Q: What does PET-OMat-S (machine-learned potential) give for cubic CrFeCoPb (space group #216)?
A: The unit-cell volume (16 atoms) is 228.2 Å³.

Task: estimate the DFT-r2SCAN result for cristobalite-type boron arsenate.
Answer: unit-cell volume 137.0 Å³ and number of formula units Z 2

Task: estimate the r²SCAN-L result for trigonal Cd₃SSe₂ (space group #156).
Answer: unit-cell volume (12 atoms) 336.3 Å³ and volume per atom 28.03 Å³

Q: What does N12 give for monoclinic V₅Mo (space group #10)?
A: The unit-cell volume (Z = 1) is 80.34 Å³.

Q: What does HISS give for rhombohedral Ta₂Al₃Ti₂ (space group #166)?
A: The unit-cell volume (hexagonal axes, Z = 3) is 343.4 Å³.

Task: estimate the LDA+U result for trigonal BaGd₂Se₃ (space group #164) (remark: not the ground state).
Answer: unit-cell volume (6 atoms) 156.9 Å³

Task: estimate the DFT-r2SCAN result for cubic Fe₃Cd₂B (space group #213).
Answer: unit-cell volume (Z = 4) 320.2 Å³

Q: What does DFT-r2SCAN give for monoclinic Zn₂HfO₄ (space group #12)?
A: The unit-cell volume (Z = 2) is 177.2 Å³ and the volume per atom is 12.66 Å³.

Q: What does PET-MAD-S 1.6 (machine-learned potential) give for orthorhombic SnGe₃STeSe₂ (space group #38)?
A: The unit-cell volume is 802.7 Å³ and the number of atoms in the cell is 32.

Q: What does OFR2 give for hexagonal LaCu₂Ag₃ (space group #191)?
A: The unit-cell volume is 110.9 Å³ and the number of atoms in the cell is 6.

Q: What does DFT-PBEsol give for trigonal CdAs₂O₆ (cadmium metaarsenate) (space group #162)?
A: The unit-cell volume is 102.5 Å³ and the number of formula units Z is 1.

Q: What does DFT-PBEsol give for tetragonal PtCu₃ (space group #123)?
A: The unit-cell volume is 49.42 Å³ and the number of atoms in the cell is 4.